According to a learned potential, melt-quenched amorphous Al0.48Ta0.28Si0.24O1.9 has a mass density ρm of 4.102 g cm⁻³, an atomic density (N) of 71.098 atoms/nm³ and an average cation coordination number of 4.518. According to r2SCAN+rVV10, Na4Ag2FeCl8 (sodium silver iron chloride) in I4/mmm has a D_calc of 3.23 g cm⁻³, an energy above the lowest-energy combination of other phases of 8 meV per atom and an energy of cohesion of 3.30 eV per atom. At the r2SCAN level, intermetallic TaRhCu in Cmcm shows a D_calc of 13.17 g cm⁻³, an energy above the lowest-energy combination of other phases of -25 meV per atom, an energy of cohesion of 6.15 eV per atom and an electronic DOS g(EF) of 0.28 per eV per atom. According to r2SCAN+U, Cl6 Cr1 F1 Li4 in R3 has a D_calc of 2.09 g cm⁻³ and an energy above the lowest-energy combination of other phases of 46 meV per atom. At the r2SCAN level, Li5Lu3HfPt12Be49Zn2 in Pmm2 shows a D_calc of 8.28 g cm⁻³, an energy above the lowest-energy combination of other phases of 32 meV per atom and an energy of cohesion of 4.43 eV per atom. At the r2SCAN level, MgPd5Ag2 in I4/mmm shows a D_calc of 10.28 g cm⁻³, an avg. NN distance rNN of 2.777 Å, a length of lattice vector a of 3.949 Å, a cell length c of 16.00 Å and an average Ag-site bond length (12 nearest neighbors) of 2.830 Å. At the r2SCAN+rVV10 level, shandite-type Pd3Pb2S2 shows a D_calc of 9.27 g cm⁻³, an energy above the lowest-energy combination of other phases of 8 meV per atom, an energy of cohesion of 4.13 eV per atom and an electronic DOS g(EF) of 0.29 per eV per atom. As measured, Pd3Pb2S2 (laflammeite, monoclinic) has a density of 9.41 g/cm³ (natural mineral, calculated from X-ray cell). According to r2SCAN+rVV10, melt-quenched amorphous Ti0.9Si0.1O2 (remark: a learned potential made the glass) has a material density of 3.74 g cm⁻³. According to r2SCAN+rVV10, melt-quenched amorphous Nb0.6Ti0.19Hf0.13Zr0.08O2.3 (remark: a learned potential made the glass) has a material density of 5.05 g cm⁻³. At the r2SCAN+rVV10 level, AgHg2InS4 (silver mercury indium sulfide) in I-42m shows a D_calc of 6.27 g cm⁻³, an energy above the lowest-energy combination of other phases of 23 meV per atom and an energy of cohesion of 2.83 eV per atom. According to r2SCAN, Zr2SiO6 in C2 has a D_calc of 5.02 g cm⁻³, an energy above the lowest-energy combination of other phases of 42 meV per atom and an energy of cohesion of 7.16 eV per atom. At the r2SCAN+rVV10 level, W2Ir3B5 in Imm2 shows a D_calc of 15.69 g cm⁻³, an energy above the lowest-energy combination of other phases of -39 meV per atom, an energy of cohesion of 7.48 eV per atom and an electronic DOS g(EF) of 0.26 per eV per atom. At the r2SCAN+rVV10 level, melt-quenched amorphous Al0.72Si0.12Hf0.09Ta0.07O1.675 (remark: a learned potential made the glass) shows a material density of 4.267 g cm⁻³, a Young's modulus of 132.482 GPa, an average cation coordination number of 4.791, an average nearest-neighbor bond length of 1.843 Å and an energy of formation ΔEf of -3.207 eV per atom. According to HSE06, K1 N2 P1 in Fd-3m has a D_calc of 3.215 g cm⁻³, an avg. NN distance rNN of 1.969 Å, a length of lattice vector a of 7.401 Å and an average P-site bond length (4 nearest neighbors) of 1.602 Å. At the r2SCAN+rVV10 level, Rb2Sn2O3 in R-3m shows a D_calc of 4.79 g cm⁻³, an energy above the lowest-energy combination of other phases of -53 meV per atom and an energy of cohesion of 4.07 eV per atom. At the HSE06 level, F1 S1 Sr1 in C2/m shows a D_calc of 3.860 g cm⁻³, an avg. NN distance rNN of 2.354 Å, a length of lattice vector a of 5.751 Å, a b-axis length of 5.784 Å, a cell length c of 7.406 Å and a lattice parameter β (conventional cell) of 104.4 deg.